r²SCAN gives Sr2BiAlS5 (strontium bismuth aluminum sulfide) (#36) a maximum thickness-shear electromechanical coupling coefficient k² of 1.8 %, a maximum effective transverse piezoelectric coefficient e_31,f of 0.32 C/m² and a highest piezoelectric harvester figure of merit of 0.49 GPa.
r2SCAN+rVV10 and r2SCAN gives Cu2WS4 (copper tungsten sulfide) (#111) a maximum thickness-shear electromechanical coupling coefficient k² of 0.4 %, a maximum effective transverse piezoelectric coefficient e_31,f of 0.10 C/m² and a highest piezoelectric harvester figure of merit of 0.2 GPa.
r2SCAN+rVV10 and r2SCAN gives MgZnSn2As4 (magnesium zinc tin arsenide) (#82) a maximum thickness-shear electromechanical coupling coefficient k² of 0.0 %, a maximum effective transverse piezoelectric coefficient e_31,f of 0.04 C/m² and a highest piezoelectric harvester figure of merit of 0 GPa.
r²SCAN predicts that BaZnB2O5 (#5) has a maximum thickness-shear electromechanical coupling coefficient k² of 3.3 %, a maximum effective transverse piezoelectric coefficient e_31,f of 0.39 C/m² and a highest piezoelectric harvester figure of merit of 2.3 GPa.
r2SCAN+rVV10 and r2SCAN predicts that Au3NbTe4 (gold niobium telluride) (#215) has a maximum thickness-shear electromechanical coupling coefficient k² of 1.5 %, a maximum effective transverse piezoelectric coefficient e_31,f of 0.19 C/m² and a highest piezoelectric harvester figure of merit of 0.37 GPa.
r2SCAN+rVV10 and r2SCAN predicts that Al2BiSb (aluminum bismuth antimonide) (#122) has a maximum thickness-shear electromechanical coupling coefficient k² of 0.5 %, a maximum effective transverse piezoelectric coefficient e_31,f of 0.15 C/m² and a highest piezoelectric harvester figure of merit of 0.2 GPa.